Simulation summary

## Y2Bi2AsCl (space group P3m1, no. 156)
PBE+D3(BJ) results
conventional cell volume: 346.3 Å³
number of formula units Z: 2

## InAlO3 (space group Pm-3m, no. 221)
LAK results
unit cell volume (Z = 1): 50.14 Å³

## magnesium oxide (MgO) (space group F-43m, no. 216)
PBEsol+D3(BJ) results
volume of the unit cell (8 atoms): 96.02 Å³
volume per atom: 12.00 Å³

## Cs2LiRuC6N6 (space group Fm-3m, no. 225)
r²SCAN results
volume of the conventional unit cell: 1228 Å³
number of atoms in the cell: 64

## Ti2CO (space group P4/mmm, no. 123)
r²SCAN+rVV10 results
unit cell volume: 39.36 Å³
number of formula units Z: 1

## Pb2CGe (space group I-42d)
r²SCAN results
unit cell volume (Z = 4): 393.4 Å³
volume per atom: 24.59 Å³

## Cs4TlZr7Ti4Nb7O42 (space group P1, no. 1)
HSE06 results
conventional cell volume: 1125 Å³
number of atoms in the cell: 65
volume per atom: 17.31 Å³

## high-pressure orthorhombic iron tetraphosphide
HSE06 results
cell volume (Z = 4): 278.5 Å³

## HfTaPdSi2 (space group Cm, no. 8)
HSE06 results
unit cell volume: 156.8 Å³
number of atoms in the cell: 10
volume per atom: 15.68 Å³

## Nb2Rh (space group I4/mcm, no. 140)
PET-OMat-S (machine-learned potential) results
volume of the unit cell: 208.9 Å³
number of formula units Z: 4
volume per atom: 17.41 Å³

## Y4HfAs5 (space group I4/m, no. 87)
r²SCAN results
unit cell volume (Z = 2): 468.8 Å³

## orthorhombic SiP (space group Cmc21)
revPBE+D3 results
unit cell volume: 895.7 Å³
number of formula units Z: 24
volume per atom: 18.66 Å³

## Gd3CON (space group P3m1)
r²SCAN results
volume of the unit cell (Z = 1): 95.10 Å³

## silver (Ag) (space group Fm-3m, no. 225)
MACE-MPA-0 (machine-learned potential) results
unit-cell volume (4 atoms): 72.07 Å³

## Ga2SeS3 (space group P1, no. 1)
PBEsol results
unit cell volume: 129.9 Å³
number of formula units Z: 1
volume per atom: 21.64 Å³

## K2Ir4BP3 (space group P4mm, no. 99)
PBEsol results
cell volume: 190.6 Å³
number of formula units Z: 1

## Mo6PtAl (space group Pm-3, no. 200)
EAM (force field) results
unit cell volume (8 atoms): 129.8 Å³
volume per atom: 16.23 Å³

## β-lead dioxide (space group P42/mnm, no. 136)
MACE-MPA-0 (machine-learned potential) results
volume of the conventional unit cell: 89.19 Å³
number of atoms in the cell: 6

## Ba3ZrTi2O9 (space group Pmm2, no. 25)
r²SCAN results
volume of the conventional unit cell: 205.2 Å³
number of formula units Z: 1

## TlCoW2O8 (space group P1)
PBE+U results
unit-cell volume (12 atoms): 220.1 Å³

## Y2GeSiO7 (space group Cm)
SevenNet-0+D3(BJ) (machine-learned potential) results
cell volume: 302.7 Å³
number of atoms in the cell: 22

## TaNi4Al5 (space group P4/mmm, no. 123)
PBEsol results
unit cell volume: 126.2 Å³
number of formula units Z: 1

## CsRbS2 (space group Imm2)
HSE06 results
unit cell volume (8 atoms): 326.4 Å³

## NiB (space group Pnma)
LDA results
unit cell volume (8 atoms): 61.39 Å³

## TaNb2Zn (space group P4mm, no. 99)
r²SCAN results
unit cell volume: 67.96 Å³
number of formula units Z: 1

## Zn2S (space group Pa-3)
HSE06 results
volume of the conventional unit cell (12 atoms): 233.9 Å³

## barium copper sulfur fluoride (BaCuSF) (space group P4/nmm, no. 129)
r²SCAN+rVV10 results
unit cell volume (8 atoms): 149.3 Å³

## DyMn2Si2 (space group I4/mmm)
LDA+U results
remark: doubtful: the cell isn't fully relaxed
conventional cell volume (10 atoms): 148.9 Å³

## RbLiMnO3 (space group Cmcm)
PBE+U results
conventional cell volume (Z = 4): 315.1 Å³
volume per atom: 13.13 Å³

## Sc6IrCo5 (space group Cmmm, no. 65)
r²SCAN results
remark: doubtful
unit cell volume (Z = 2): 376.8 Å³

## Ca2PtIn6 (space group P-3m1, no. 164)
r²SCAN results
unit-cell volume: 223.1 Å³
number of formula units Z: 1

## Si2CGe (space group Cm, no. 8)
PBEsol results
volume of the unit cell (Z = 6): 358.2 Å³
volume per atom: 14.92 Å³